DFT results

Compound	Symmetry	System	Method	Remark	Result
bridgmanite (MgSiO3)	-	silicon-site vacancy	r2SCAN with HSE06 band edges	-	ZPL position for electron capture by a center of charge -3 4.88 eV; Franck-Condon shift dFC for capture of an electron by a center of charge -3 1.76 eV; ⟨ħω⟩ (e⁻ capture, initial q = -3) 80 meV; Huang–Rhys factor (lower bound) for electron capture in the -3 charge state 22.0; classical barrier for electron capture by multiphonon emission at a center of charge -3 1.38 eV; vertical emission energy for radiative electron capture by the -3 state 3.12 eV
trigonal BaCa2MgSi2O8	P-3	calcium-site lithium	r2SCAN with HSE06 band edges	further charges may be stable	ZPL position for electron capture by a center of charge 0 5.48 eV; Franck-Condon shift dFC for capture of an electron by a center of charge 0 1.46 eV; ⟨ħω⟩ (e⁻ capture, initial q = 0) 63 meV; Huang–Rhys factor (lower bound) for electron capture in the 0 charge state 23.1; classical barrier for electron capture by multiphonon emission at a center of charge 0 2.75 eV; vertical emission energy for radiative electron capture by the 0 state 4.02 eV
triclinic Cu2WO4	P-1	oxygen-site fluorine, site 2i at 0.49 0.45 0.66	r2SCAN with HSE06 band edges	-	zero-phonon energy for hole capture at a centre of charge 0 1.40 eV; relaxation energy for hole capture in charge state 0 0.40 eV; avg. phonon energy (h⁺ capture at q = 0) 60 meV; peak emission energy Eem for hole capture at charge 0 (if radiative) 1.01 eV; spectral width of the emission at room temperature (h⁺ capture, initial q = 0) 0.40 eV
post-titanite CaGe2O5	-	germanium-site aluminum, site 4e at 0 0 0.25	r2SCAN with HSE06 band edges	further charges may be stable	ZPL position for electron capture by a center of charge 0 3.53 eV
hexagonal ordered RbZnAs0.5P0.5	P-6m2	phosphorus-on-zinc antisite, site 1c at 1/3 2/3 0	r2SCAN+rVV10 with HSE06 band edges	further charges may be stable	ZPL position for electron capture by a center of charge +1 0.74 eV; Franck-Condon shift dFC for capture of an electron by a center of charge +1 0.51 eV; ⟨ħω⟩ (e⁻ capture, initial q = +1) 21 meV; Huang–Rhys factor (lower bound) for electron capture in the +1 charge state 23.9; classical barrier for electron capture by multiphonon emission at a center of charge +1 0.03 eV
hexagonal MoSeS	P-6m2	molybdenum-site vacancy, site 1d at 1/3 2/3 0.5	r2SCAN+rVV10 with HSE06 band edges	-	ZPL position for electron capture by a center of charge +1 0.70 eV; Franck-Condon shift dFC for capture of an electron by a center of charge +1 0.08 eV; vertical emission energy for radiative electron capture by the +1 state 0.62 eV; emission FWHM at room temperature for electron capture in charge state +1 0.15 eV
marcasite-type RuTe2	Pnnm	Br on Te's site	r2SCAN with HSE06 band edges	-	ZPL position for electron capture by a center of charge +1 0.62 eV; Franck-Condon shift dFC for capture of an electron by a center of charge +1 0.15 eV; ⟨ħω⟩ (e⁻ capture, initial q = +1) 23 meV; Huang–Rhys factor (lower bound) for electron capture in the +1 charge state 6.6; classical barrier for electron capture by multiphonon emission at a center of charge +1 0.37 eV; vertical emission energy for radiative electron capture by the +1 state 0.47 eV
orthorhombic CaAl4S7	Pmn21	calcium-site terbium	r2SCAN with HSE06 band edges	-	zero-phonon energy for hole capture at a centre of charge 0 3.55 eV; relaxation energy for hole capture in charge state 0 0.28 eV; avg. phonon energy (h⁺ capture at q = 0) 44 meV; lower limit of the Huang-Rhys parameter for hole capture at q = 0 6.3; classical NMP hole-capture barrier (initial charge state 0) 9.68 eV; peak emission energy Eem for hole capture at charge 0 (if radiative) 3.27 eV
β-Ga2O3	-	gallium-site cerium, site 4i at 0.34 0 0.19	DD-RSH-CAM	further charges may be stable	zero-phonon energy for hole capture at a centre of charge 0 4.25 eV; relaxation energy for hole capture in charge state 0 1.26 eV; avg. phonon energy (h⁺ capture at q = 0) 75 meV; lower limit of the Huang-Rhys parameter for hole capture at q = 0 16.8; classical NMP hole-capture barrier (initial charge state 0) 1.78 eV; peak emission energy Eem for hole capture at charge 0 (if radiative) 2.99 eV
alpha-MoTe2	-	molybdenum-on-tellurium antisite	r2SCAN+rVV10 with HSE06 band edges	-	zero-phonon energy for hole capture at a centre of charge -1 0.66 eV; relaxation energy for hole capture in charge state -1 0.14 eV; avg. phonon energy (h⁺ capture at q = -1) 18 meV; lower limit of the Huang-Rhys parameter for hole capture at q = -1 7.6; classical NMP hole-capture barrier (initial charge state -1) 0.51 eV; peak emission energy Eem for hole capture at charge -1 (if radiative) 0.53 eV
garnet-type Ca3In2Si3O12	-	indium-site magnesium	r2SCAN with HSE06 band edges	further charges may be stable	ZPL position for electron capture by a center of charge 0 4.14 eV; Franck-Condon shift dFC for capture of an electron by a center of charge 0 1.36 eV; ⟨ħω⟩ (e⁻ capture, initial q = 0) 68 meV; Huang–Rhys factor (lower bound) for electron capture in the 0 charge state 20.0; classical barrier for electron capture by multiphonon emission at a center of charge 0 1.42 eV; vertical emission energy for radiative electron capture by the 0 state 2.78 eV
β-Si3N4	-	palladium interstitial defect	r2SCAN with HSE06 band edges	-	ZPL position for electron capture by a center of charge +1 3.70 eV; ⟨ħω⟩ (e⁻ capture, initial q = +1) 77 meV; vertical emission energy for radiative electron capture by the +1 state 2.95 eV; emission FWHM at room temperature for electron capture in charge state +1 0.59 eV
monoclinic Ba2GeO4	P21/c	germanium-site vacancy	r2SCAN with HSE06 band edges	further charges may be stable	ZPL position for electron capture by a center of charge 0 3.01 eV; Franck-Condon shift dFC for capture of an electron by a center of charge 0 3.03 eV; ⟨ħω⟩ (e⁻ capture, initial q = 0) 38 meV; Huang–Rhys factor (lower bound) for electron capture in the 0 charge state 80.6; classical barrier for electron capture by multiphonon emission at a center of charge 0 0.00 eV
ZnZrNb2O8	P2	Ti on Nb's site, site 1c at 0.5 0.52 0	r2SCAN with HSE06 band edges	-	ZPL position for electron capture by a center of charge 0 3.87 eV; Franck-Condon shift dFC for capture of an electron by a center of charge 0 0.95 eV; ⟨ħω⟩ (e⁻ capture, initial q = 0) 60 meV; Huang–Rhys factor (lower bound) for electron capture in the 0 charge state 15.7; classical barrier for electron capture by multiphonon emission at a center of charge 0 2.25 eV; vertical emission energy for radiative electron capture by the 0 state 2.92 eV
alpha-CaF2	-	calcium self-interstitial	HSE06	-	zero-phonon energy for hole capture at a centre of charge +1 8.42 eV; relaxation energy for hole capture in charge state +1 1.20 eV; avg. phonon energy (h⁺ capture at q = +1) 52 meV; lower limit of the Huang-Rhys parameter for hole capture at q = +1 23.1; classical NMP hole-capture barrier (initial charge state +1) 10.80 eV; peak emission energy Eem for hole capture at charge +1 (if radiative) 7.21 eV
rutile TiO2	P42/mnm	titanium-site vanadium	r2SCAN with HSE06 band edges	-	zero-phonon energy for hole capture at a centre of charge 0 1.82 eV; relaxation energy for hole capture in charge state 0 0.82 eV; avg. phonon energy (h⁺ capture at q = 0) 77 meV; lower limit of the Huang-Rhys parameter for hole capture at q = 0 10.6; classical NMP hole-capture barrier (initial charge state 0) 0.31 eV; peak emission energy Eem for hole capture at charge 0 (if radiative) 1.00 eV
monoclinic Ba2TiS4	P21/m	sulfur-site vacancy, site 4f at -0.01 0.01 0.72	r2SCAN+rVV10 with HSE06 band edges	further charges may be stable	ZPL position for electron capture by a center of charge +2 1.78 eV; Franck-Condon shift dFC for capture of an electron by a center of charge +2 0.88 eV; vertical emission energy for radiative electron capture by the +2 state 0.89 eV; emission FWHM at room temperature for electron capture in charge state +2 0.51 eV
andalusite (Al2SiO5)	-	silicon self-interstitial	r2SCAN with HSE06 band edges	-	zero-phonon energy for hole capture at a centre of charge +1 4.66 eV; relaxation energy for hole capture in charge state +1 1.79 eV; avg. phonon energy (h⁺ capture at q = +1) 55 meV; lower limit of the Huang-Rhys parameter for hole capture at q = +1 32.6; classical NMP hole-capture barrier (initial charge state +1) 1.15 eV; peak emission energy Eem for hole capture at charge +1 (if radiative) 2.87 eV
LaB3O6	C2/c	interstitial O	r2SCAN with HSE06 band edges	further charges may be stable	ZPL position for electron capture by a center of charge -1 5.10 eV; Franck-Condon shift dFC for capture of an electron by a center of charge -1 2.08 eV; vertical emission energy for radiative electron capture by the -1 state 3.02 eV; emission FWHM at room temperature for electron capture in charge state -1 1.00 eV
monoclinic ZnTi(BO3)2	P21/c	zinc-on-titanium antisite	r2SCAN with HSE06 band edges	further charges may be stable	ZPL position for electron capture by a center of charge -1 2.68 eV; Franck-Condon shift dFC for capture of an electron by a center of charge -1 1.05 eV; ⟨ħω⟩ (e⁻ capture, initial q = -1) 92 meV; Huang–Rhys factor (lower bound) for electron capture in the -1 charge state 11.5; classical barrier for electron capture by multiphonon emission at a center of charge -1 0.63 eV; vertical emission energy for radiative electron capture by the -1 state 1.63 eV
cubic diamond (C)	-	substitutional silver impurity	HSE06	-	zero-phonon energy for hole capture at a centre of charge -1 2.94 eV; relaxation energy for hole capture in charge state -1 0.16 eV; avg. phonon energy (h⁺ capture at q = -1) 85 meV; lower limit of the Huang-Rhys parameter for hole capture at q = -1 1.9; classical NMP hole-capture barrier (initial charge state -1) 12.37 eV; peak emission energy Eem for hole capture at charge -1 (if radiative) 2.78 eV
10H-SiC	P3m1	V on Si's site, site 1c at 2/3 1/3 0.7	r2SCAN with HSE06 band edges	-	zero-phonon energy for hole capture at a centre of charge 0 1.50 eV; relaxation energy for hole capture in charge state 0 0.28 eV; avg. phonon energy (h⁺ capture at q = 0) 98 meV; lower limit of the Huang-Rhys parameter for hole capture at q = 0 2.8; classical NMP hole-capture barrier (initial charge state 0) 1.36 eV; peak emission energy Eem for hole capture at charge 0 (if radiative) 1.23 eV
monoclinic Ba3As14	P21/c	arsenic-site sulfur, site 4e at 0.39 0.56 0.82	r2SCAN+rVV10 with HSE06 band edges	-	zero-phonon energy for hole capture at a centre of charge 0 0.93 eV; relaxation energy for hole capture in charge state 0 0.46 eV; avg. phonon energy (h⁺ capture at q = 0) 9 meV; lower limit of the Huang-Rhys parameter for hole capture at q = 0 48.4; classical NMP hole-capture barrier (initial charge state 0) 0.12 eV; peak emission energy Eem for hole capture at charge 0 (if radiative) 0.47 eV
monoclinic Sr2Bi2O5	P21/m	oxygen-site fluorine, site 4f at 0.19 0.51 0.93	r2SCAN with HSE06 band edges	-	zero-phonon energy for hole capture at a centre of charge 0 2.66 eV; relaxation energy for hole capture in charge state 0 1.18 eV; avg. phonon energy (h⁺ capture at q = 0) 33 meV; classical NMP hole-capture barrier (initial charge state 0) 0.46 eV; peak emission energy Eem for hole capture at charge 0 (if radiative) 1.47 eV; spectral width of the emission at room temperature (h⁺ capture, initial q = 0) 0.62 eV